CdRb$_2$Br$_2$Cl$_2$ [No. 139] by r2SCAN+rVV10 => DOS effective mass m$_d$* of the conduction band 0.47 m_0, effective density of states in the conduction band at 300 K 8.1e+18 cm⁻³, energy separation to the next conduction band 2.14 eV, m$_h$ 3.2 m_0, hole DOS mass m$_{dh}$ 17 m_0, N$_V$ (300 K) 1.8e+21 cm⁻³
Sn$_2$ZnO$_5$ [No. 63], Zn self-interstitial (Zn$_{\mathrm{i}}$), in the growth limit that most favours this defect by r2SCAN with HSE06 band edges (remark: further charges may be stable) => E$_{form}$ at the VBM (q = +2) -4.54 eV, E$_{form}$ at the VBM (q = +1) -1.89 eV
V3MnAl2 [P4mm] by DFT-r2SCAN => bare Drude plasma energy 2.46 eV, lowest principal unscreened plasma frequency 0.46 eV, lowest-energy plasmon 17.96 eV, solar absorptivity of the opaque material 47 %, luminous transmittance T$_{lum}$ for a 10 nm thin film 18 %, width of the hyperbolic region 0.00 eV
AuPd5As [P4/mmm] by DFT-PBEsol => room-temperature resistivity 7.9 micro-ohm cm
AlZn$_4$Sr$_2$Ge$_3$ [No. 115] by DFT-r2SCAN (remark: metallic, and in good metals electrons carry most of the heat) => bulk/shear modulus ratio 1.78, P-wave velocity V$_P$ 4.48 km/s, shear wave velocity 2.54 km/s, average elastic wave velocity v$_m$ 2.83 km/s, Debye temperature 309 K, minimal lattice thermal conductivity (k$_{min}$) 0.72 W/mK
PdMn$_2$Cr [No. 225] by WC => electronic DOS in a window of about ±0.2 eV centered on the Fermi energy 2.597 states/eV per atom, mean Fermi speed 1.370 10⁵ m/s, spin polarisation of the electronic states near the Fermi level 0.59 %, maximum site-projected spin moment 3.483 μB
Pb$_2$Sn$_4$S$_3$Te$_3$ [No. 10] by SevenNet-l3i5 (machine-learned potential) => E$_{form}$ -0.33 eV atom⁻¹
CrNdB$_4$ [No. 65], temperature: 300 by Boltzmann equation in the hybrid HSE06 => mode-averaged relative phonon linewidth ⟨Γ/ω⟩ (HSE06 + BTE, 300 K) 0.38 %, relative weight of the Wigner coherence term in κ$_{lat}$ at 300 K (BTE with the HSE06 hybrid functional) 0.48 %
Fe$_2$CaI$_8$ [No. 12] by r2SCAN+U+rVV10 => E$_{form}$ -0.66 eV atom⁻¹
Sr$_3$BO$_3$As [No. 194] by DFT-r2SCAN => 298 K rms displacement ⟨u_c²⟩^(1/2) of oxygen atoms 0.115 Å, O RMS displacement ⊥ c at 298 K 0.080 Å
AgSrAs(0001) [No. 194], terminated by half a layer of Sr over AgAs by DFT-r2SCAN (remark: The ionisation energy lies outside the usual range, so it may be wrong) => perpendicular relaxation of the outermost strontium atoms away from the slab's central plane -0.41 Å
Zn$_2$Ba$_2$SbAsF$_2$ [No. 99] by DFT-r2SCAN => bulk modulus K 51 GPa
CGa$_4$Cl$_6$O [No. 160], at 1 GPa by HSE06+D3 => cell volume per atom 24.8 Å³ per atom
Mo$_4$CoNb [No. 35], cell parameters taken from NbWMo$_4$ by DFT-r2SCAN => lowest ω$_{opt}$(Γ) (< 0 if imaginary) 68.15 cm-1
InPd$_2$Hf$_2$Sb [No. 122] by r2SCAN with spin–orbit coupling => spin-splitting energy ΔE (VB) 45 meV, linear-in-k valence-band spin-splitting parameter 0.08 eV Å, spin splitting of the conduction band 0.00 meV, conduction-band spin-splitting coefficient α 0.06 eV Å
kesterite SnZnAg$_2$S$_4$ by r2SCAN with spin–orbit coupling (remark: The undoped crystal's own electrons and holes change the coefficient by 10 μV/K or more up to 10¹⁸ per cm³ at 900 K, and the second set's often at heavier doping and lower temperature too. Those values hang on the gap, and on giving electrons and holes the same relaxation time. r2SCAN usually makes a gap too narrow. HSE06 gives these bands a gap of 1.63 eV) => relaxation-time-normalized electrical conductivity of the undoped crystal at 600 K 0.00042 ×10¹⁸ per Ω m s, relaxation-time-normalized electrical conductivity of the undoped crystal at 900 K 0.018 ×10¹⁸ per Ω m s
Ga$_5$Ni$_2$Ti$_4$ [No. 10] by DFT-r2SCAN (remark: metallic, and in good metals electrons carry most of the heat) => bulk/shear modulus ratio 1.80, P-wave velocity V$_P$ 5.81 km/s, shear wave velocity 3.28 km/s, average elastic wave velocity v$_m$ 3.65 km/s, Debye temperature 442 K, minimal lattice thermal conductivity (k$_{min}$) 1.1 W/mK
Cs2HoTmO4 [P-3m1] by DFT-r2SCAN => minimum Tm–O interatomic distance 2.29 Å, minimum Ho–O interatomic distance 2.31 Å, minimum Cs–O interatomic distance 3.05 Å
CdKBr$_2$F [No. 11] by r2SCAN+rVV10 => calculated direct band gap 3.95 eV
GaYI [No. 164], free holes by r2SCAN with spin–orbit coupling (remark: The undoped crystal's own electrons and holes change the coefficient by 10 μV/K or more up to 10²¹ per cm³ at 300 K, up to 10²¹ at 600 K and up to 10²¹ at 900 K, and the second set's often at heavier doping and lower temperature too. Those values, of which some even have their sign reversed, hang on the overlap, and on giving electrons and holes the same relaxation time. r2SCAN can close a real gap. HSE06 gives these bands no gap) => (PF/τ)_max (300 K) 0.13 ×10¹⁰ W/(m K² s)
In$_7$P$_2$As$_2$Sb$_3$ [No. 1], neutral vacancy on the In sublattice (V$_{\mathrm{In}}$) (site 6 of 7), vs. pure elements, 28 atoms/cell by MACE-MPA-0 (machine-learned potential) => energy of formation 1.34 eV
Mo2TeSeS2 [P3m1], at 600 K by r2SCAN+rVV10 (remark: metallic, and in good metals electrons carry most of the heat; the lattice part leaves out scattering by electrons, so may be too high) => lattice thermal conductivity along the a axis within a single 100 nm grain 16 W/mK, b-axis lattice thermal conductivity of a single 100 nm grain 16 W/mK, phonon thermal conductivity in the c direction inside one 100 nm grain 0.19 W/mK
calcium(111) (Fm-3m) on top of Ba$_3$Nb$_2$O$_8$(0001) (R-3m) by r2SCAN+rVV10 (remark: this method failed a lab check: work of separation) => work of separation W$_{sep}$ 0.559 J m⁻²
LiRhAl2 [Fm-3m], (331) surface by r2SCAN+rVV10 => surface formation energy 1.64 J m⁻²